Calculated properties

## distorted infinite-layer CaFeO2, temp. 600 K
r2SCAN+U results
median phonon MFP for thermal transport: 11 nm
median group speed of heat-conducting phonon modes: 3.4 km/s
τ_median of heat-conducting phonons: 2.8 ps

## Er2SiO5 in P21/c, at 600 K
r2SCAN results
median phonon MFP for thermal transport: 7.2 nm
median group speed of heat-conducting phonon modes: 2.6 km/s
τ_median of heat-conducting phonons: 2.8 ps

## CaMgIn4S8 in R3m, at 600 K
r2SCAN results
median phonon MFP for thermal transport: 18 nm
median group speed of heat-conducting phonon modes: 2.3 km/s
τ_median of heat-conducting phonons: 6.9 ps

## Bi2Se3 in P-3m1, at 300 K
r2SCAN+rVV10 results
median phonon MFP for thermal transport: 46 nm
median group speed of heat-conducting phonon modes: 1.5 km/s
τ_median of heat-conducting phonons: 27 ps

## Ba4 K1 O1 Sb3 in #140, temp. 300 K
r2SCAN+rVV10 results
median phonon MFP for thermal transport: 25 nm
median group speed of heat-conducting phonon modes: 1.8 km/s
τ_median of heat-conducting phonons: 13 ps

## Ba1 Ge1 Ir1 O6 in #149, temp. 300 K
r2SCAN results
median phonon MFP for thermal transport: 25 nm
median group speed of heat-conducting phonon modes: 2.4 km/s
τ_median of heat-conducting phonons: 11 ps

## B1 Ba4 Mn3 O10 in #38, temp. 300 K
r2SCAN+U results
median phonon MFP for thermal transport: 2.4 nm
median group speed of heat-conducting phonon modes: 2.3 km/s
τ_median of heat-conducting phonons: 1.1 ps

## Ba3 Ca2 Sr1 Te6 in #12, temp. 600 K
r2SCAN+rVV10 results
median phonon MFP for thermal transport: 15 nm
median group speed of heat-conducting phonon modes: 1.7 km/s
τ_median of heat-conducting phonons: 8.2 ps

## Bi1 O1 P1 Sr4 in #107, temp. 300 K
r2SCAN+rVV10 results
median phonon MFP for thermal transport: 19 nm
median group speed of heat-conducting phonon modes: 2.3 km/s
τ_median of heat-conducting phonons: 7.8 ps

## Mn4RhS8 in C2/m, at 600 K
r2SCAN results
median phonon MFP for thermal transport: 17 nm
median group speed of heat-conducting phonon modes: 2.8 km/s
τ_median of heat-conducting phonons: 5.9 ps

## diamond-cubic Ge in #227, temp. 600 K
r2SCAN results
median phonon MFP for thermal transport: 120 nm
median group speed of heat-conducting phonon modes: 2.8 km/s
τ_median of heat-conducting phonons: 41 ps

## Cu2 S1 Se2 Sn1 in #36, temp. 300 K
r2SCAN results
median phonon MFP for thermal transport: 250 nm
median group speed of heat-conducting phonon modes: 2.1 km/s
τ_median of heat-conducting phonons: 93 ps

## tetragonal NbO(PO4), temp. 300 K
r2SCAN results
median phonon MFP for thermal transport: 26 nm
median group speed of heat-conducting phonon modes: 3.5 km/s
τ_median of heat-conducting phonons: 7.3 ps

## PbHfS3 in Pnma, at 600 K
r2SCAN+rVV10 results
median phonon MFP for thermal transport: 6.2 nm
median group speed of heat-conducting phonon modes: 1.5 km/s
τ_median of heat-conducting phonons: 4.4 ps

## Be1 Te2 Zn1 in #8, temp. 600 K
r2SCAN+rVV10 results
median phonon MFP for thermal transport: 77 nm
median group speed of heat-conducting phonon modes: 2.1 km/s
τ_median of heat-conducting phonons: 31 ps